| Compound | Symmetry | Case | Theory | Remark | Result |
|---|---|---|---|---|---|
| Ni2MnF6 | P-31m | - | r2SCAN+U | - | energy above the convex hull 7 meV atom⁻¹; density 4.53 g/cm3 |
| F-43m AlP(110) on P2/c GdTaO4(001) | - | - | r2SCAN+rVV10 with HSE06 band edges | 4f levels left out | ΔE$_{v}$ (AlP relative to GdTaO$_{4}$) 3.23 eV; ΔE$_{c}$ (AlP relative to GdTaO$_{4}$) -0.10 eV |
| MgHg2S3 | Cmc21 | (100) surface, 6.1 Å film | SevenNet-0 (machine-learned potential) | - | surface formation energy 0.14 J/m^2 |
| tulameenite (FePt$_{2}$Cu) | - | - | DFT (r2SCAN) | - | normalized volume derivative of the magnetic moment, (V/M)(dM/dV) 0.32; inverse volume compressibility 220 GPa |
| Sr$_{3}$Mg$_{3}$In$_{8}$ | #71 | - | DFT (r2SCAN) | - | λ$_{ep}$ 0.38; percentage of the electron-phonon coupling constant λ from the three lowest branches 21 %; SC transition temperature (Tc) 0.12 K; superconducting critical temperature T$_{c}$ (anisotropic calculation) 0.15 K; superconducting transition temperature from the McMillan formula 0.14 K; T$_{c}$^AD 0.14 K |
| BaCuO$_{2}$(010) surface | #63 | O-terminated, with Ba beneath, from the bulk band edges | hybrid DFT (HSE06) | - | E$_{vac}$ − E$_{CBM}$ 0.68 eV |
| BaCrS3 | Immm | double counting: following, bands: pbesol, kelvin: 600 | PBEsol+DMFT at 600 K, paramagnetic | - | DMFT band gap in the paramagnetic phase 0.0 eV; m*/m$_{band}$ (DMFT) 2.26; Sommerfeld coefficient γ per formula unit from DMFT 6.6 mJ/(mol K²); largest long-lived local moment along one axis in paramagnetic DMFT 1.07 μB; largest equal-time local moment along one axis in DMFT 2.06 μB |
| LaTaN$_{2}$ | #62 | - | DFT (r2SCAN) | - | zz component of the La electric-field-gradient tensor in its principal axis system -10.8 ×10²¹ V/m²; asymmetry parameter of the electric field gradient at La 0.14; size of the La NMR quadrupolar coupling C$_{Q}$ 53.7 MHz; highest zero-field quadrupole resonance frequency of the La nuclei 11.5 MHz; zz component of the Ta electric-field-gradient tensor in its principal axis system 16.1 ×10²¹ V/m²; asymmetry parameter of the electric field gradient at Ta 0.08 |